compound; symmetry; theory; remark; result
orthorhombic strontium orthogermanate (Sr2GeO4); Pna2_1; r²SCAN; -; "ΔE_hull 0.0 meV/atom; energy of cohesion 5.44 eV/atom; density ρ 4.96 g/cm^3"
cubic CsClO4; F-43m; r²SCAN; signs depend on the cell's orientation; ionic Pockels coefficient r41 -0.05 pm/V
monoclinic Cs2ZrCl4Br2; C2/m; PBEsol; -; "lowest optical phonon frequency at Γ (imaginary shown as negative) 33.24 cm-1; ⟨ε_∞⟩ 3.344; polarization-averaged long-wavelength refractive index 1.829"
orthorhombic AgAl5; Pmmm; PBEsol; -; volume per atom 16.3 Å³/atom